First-principles data

r2SCAN run on BiLaY (I4/mmm, tetragonal) finished: magnetic moment = 0.59 μ_B/atom
r²SCAN+U shifted to the HSE06 gap run on MnO9Se3 (Cc, monoclinic) finished: direct absorption edge (α = 1 μm⁻¹) = 3.33 eV, calculated blueshift of the absorption onset from the bandgap = 0.09 eV, direct absorption edge (α = 10 μm⁻¹) = 4.38 eV, direct optical absorption coefficient α at λ = 589 nm = 0.00 per μm, ideal solar cell efficiency η (thickness L = 0.5 μm, direct absorption) = 1.9 %
r²SCAN with spin–orbit coupling run on Ca2O6SnZr (R3, rhombohedral), electrons finished: peak thermoelectric power factor per relaxation time at room temperature = 11 ×10¹⁰ W/(m K² s), peak thermoelectric power factor per relaxation time at 600 K = 29 ×10¹⁰ W/(m K² s), peak thermoelectric power factor per relaxation time at 900 K = 44 ×10¹⁰ W/(m K² s)
HSE06 run on CaVSbO6 (P-31c) finished: calculated smallest direct band-gap energy Eg,dir = 3.24 eV, calculated E_gap with SO coupling = 3.18 eV, calculated spin-orbit-corrected direct band-gap energy = 3.23 eV